Computed values

With r2SCAN+rVV10, we obtain for amorphous Si₀.₆₉La₀.₂₁Al₀.₁O₀.₇₄N₀.₇₄ (remark: a learned potential made the glass; this method failed its lab check; its conductivities tend to be low) a harmonic (Allen-Feldman) thermal conductivity at 600 K of 1.07 W/m·K.
Calculations on BaZn(BO₃)F [P-6, No. 174] with r2SCAN with spin–orbit coupling yield a spin splitting of the valence band of 26 meV and a SOC-induced conduction-band spin splitting of 0.00 meV.
With r2SCAN, we obtain for SrAg₂P₄O₁₂ [P4/nbm, No. 125] (remark: without LO-TO splitting) a highest phonon wavenumber at q = 0 (without LO–TO splitting) of 1253 cm^-1.
With r2SCAN, we obtain for Ca4PdAg3 [P4/mmm] an ω_p of 5.51 eV, a Fermi-surface rms average of v_F of 6.83 ×10⁵ m/s, an electrical resistivity times electron MFP of 12.7 ×10⁻¹⁶ Ω m², a smallest principal plasma frequency of 5.40 eV, a maximum plasma energy ħω_p of 5.57 eV and a ρ_0λ along the best axis of 12.1 ×10⁻¹⁶ Ω m².
With PBEsol, we obtain for Ag₂In₂GeO₆ [C2/m, No. 12] a Debye temperature from elastic wave velocities of 298.0 K.
With HSE06, we obtain for a (11-20) slab of Rh₃NiGa₂ [P-3m1, No. 164] (4.2 Å thin film) (remark: doubtful: it includes the strain energy of another functional's geometry) a surface energy per unit area of 1.9 J m-2.
With r2SCAN with spin–orbit coupling, we obtain for Cs3KAu2Sb2 [Pm] a spin splitting of the valence band of 12 meV, a k-linear spin-splitting coefficient of the valence band of 0.13 eV Å, a SOC-induced conduction-band spin splitting of 6 meV and a CB spin-splitting coefficient α of 0.16 eV Å.
Calculations on ZrTiMn₁₁ [Cm, No. 8] with r2SCAN yield a shear modulus μ of 60.8 GPa, an elastic modulus of 143 GPa, a Poisson's ratio σ of 0.17, a density of 6.24 g/cm³, a K of 72.6 GPa and a universal anisotropy index A^U of 0.29.